Calculated properties

According to r2SCAN with HSE06 band edges, F vacancy in Ba2TiOF6 (space group Cc) (site 4a at 0.32 0.46 0.05, in the growth that favours it most) (remark: further charges may be stable; Its formation energy is below zero at every Fermi level, so either the crystal takes up this defect in bulk, or a competing phase that would limit it isn't listed) has a midgap formation energy of -1.45 eV.
According to HSE06 with r2SCAN's spin-orbit shift, a SnSe/SnSe2 van der Waals heterostructure (remark: unreliable, as it has next to no gap) has a calculated energy gap of SnSe2 of 1.45 eV and a calculated energy gap of SnSe of 1.51 eV.
At the r2SCAN+U level, cubic MnGeF6 (space group Fm-3m, #225) shows an average Bader charge of Mn of 1.73 e, an average Bader charge of Ge of 2.84 e and an average Bader charge of F of -0.76 e.
At the r²SCAN level, orthorhombic LaYIn2 (space group Pmmm, #47) shows an average volume of lanthanum atoms by Bader partitioning of 26.5 Å³, an average volume of yttrium atoms by Bader partitioning of 18.4 Å³ and an average volume of indium atoms by Bader partitioning of 34.7 Å³.
At the r2SCAN+rVV10 level, the (112) surface of BeSnP2 (space group I-42d) (remark: may be polar) shows a specific surface energy of 1.15 J m⁻².
According to PET-OMat-S (machine-learned potential), orthorhombic CaZn4Se4Te (space group Imm2, #44) (applied [100]–[010] shear of +1.5%) has a strain energy per atom of 0.245 meV per atom and a shear stress of 0.177 GPa.
According to r²SCAN, CaYIr (space group F-43m) has an Im ε_inter at ħω = 3 eV of 11 and an Im ε_inter at ħω = 5 eV of 9.8.
According to r2SCAN+rVV10, monoclinic RbKSi6As6 (space group Pm, #6) has an average volume per atom of 25.7 Å3/atom.
According to r2SCAN with spin–orbit coupling, orthorhombic LiLa4CuO8 (space group Cmmm, #65) (remark: The undoped crystal's own electrons and holes change the coefficient by 10 μV/K or more up to 10¹⁹ per cm³ at 900 K, and the second set's often at heavier doping and lower temperature too. Those values hang on the gap, and on giving electrons and holes the same relaxation time. r2SCAN usually makes a gap too narrow. HSE06 gives these bands a gap of 2.64 eV) has a Seebeck coefficient at zero doping and T = 600 K of 43 μV K⁻¹ and a Seebeck coefficient at zero doping and T = 900 K of -72 μV K⁻¹.
According to r²SCAN, tetragonal PrPS4 (space group I41/acd, #142) (temp. 300 K) has a frequency at 50% cumulative lattice thermal conductivity for 100 nm grains of 36 cm-1 and a frequency at 90% cumulative lattice thermal conductivity for 100 nm grains of 78 cm-1.
At the r2SCAN+U level, rhombohedral MgTi2(PO4)3 (space group R-3c, #167) shows an average volume per atom of 12.2 Å3/atom.
According to r²SCAN, tetragonal Y5Sb4Se (space group I4/m, #87) has a formation energy of -1.54 eV/atom.
According to r²SCAN, monoclinic Li2In2SiS6 (space group Cc, #9) (remark: signs depend on the cell's orientation) has an ionic contribution to the electro-optic coefficient r11 of -0.59 pm/V, an ionic contribution to the electro-optic coefficient r53 of 0.31 pm/V, an ionic contribution to the electro-optic coefficient r31 of 0.37 pm/V, an ionic contribution to the electro-optic coefficient r33 of -0.16 pm/V, an ionic contribution to the electro-optic coefficient r51 of -0.34 pm/V and an ionic contribution to the electro-optic coefficient r42 of -0.09 pm/V.
According to r2SCAN+U, Mn2ZrSnO6 (space group R3) has a magnetic moment of 0.00 μB per atom.
According to r²SCAN, rhombohedral Ca2Pt3As (space group R-3m, #166) has a 3d-projected local density of states at the Fermi level per eV per calcium atom of 0.22, a 5d-projected local density of states at the Fermi level per eV per platinum atom of 0.23, a 4s-projected local density of states at the Fermi level per eV per arsenic atom of 0.096 and a 4p-projected local density of states at the Fermi level per eV per arsenic atom of 0.26.
At the r²SCAN level, orthorhombic In2IrO6 (space group Pnnm, #58) (temp. 600 K) shows a lattice thermal conductivity (κl) along [100] of 2.0 W/(m·K), a b-direction phonon thermal conductivity kph of 3.6 W/(m·K) and a phonon thermal conductivity parallel to c of 3.0 W/(m·K).
At the r²SCAN level, the (10-14) rhombohedral Pd15P2 surface (space group R-3, #148) shows an electron work function of 4.93 eV.
At the r²SCAN level, monoclinic CmCrPo2O (space group C2/m, #12) shows an average volume per atom of 24.0 Å3/atom.
At the r²SCAN level, tetragonal SrIr4Sn6 (space group I-42m, #121) shows an Im ε_inter at ħω = 0.5 eV of 16, an Im ε_inter at ħω = 0.75 eV of 6.6, an Im ε_inter at ħω = 1 eV of 8.7, an Im ε_inter at ħω = 1.25 eV of 9.3, an Im ε_inter at ħω = 1.5 eV of 7.5 and an Im ε_inter at ħω = 2 eV of 10.
At the MACE-MPA-0 (machine-learned potential) level, rhombohedral Cs4CrSiBr12 (space group R-3m, #166) shows a formation energy of -1.38 eV/atom.
At the PBEsol, with HSE06's band energies level, 3R-zirconium(II) chloride (remark: not converged) shows an ambipolar mobility of 170 cm² V⁻¹ s⁻¹.
According to r2SCAN+U, orthorhombic ZnMnSiO4 (space group Cmcm, #63) has a shear modulus μ of 57.9 GPa, a tensile modulus of 154 GPa, a Poisson ratio of 0.33, a crystal density of 4.60 g/cm3, a K of 150 GPa and a universal anisotropy index A^U of 0.80.
According to r2SCAN+U+rVV10, monoclinic Tl2MgMnCl6 (space group P21/c, #14) has an energy above the convex hull of 13 meV per atom, a crystal density of 4.76 g/cm3 and a heat of formation with spin-orbit effects included of -1.580 eV/atom.
At the r2SCAN+rVV10 level, the 121Sb Mössbauer effect in monoclinic MnSbTe4 (space group C2/m, #12) shows a Sb Mössbauer isomer shift with respect to InSb of -3.76 mm/s, an e²qQ for Sb of 1.67 mm/s, an electric field gradient Vzz at Sb of -3.82 ×10²¹ V/m² and an EFG asymmetry parameter η at the Sb site of 0.67.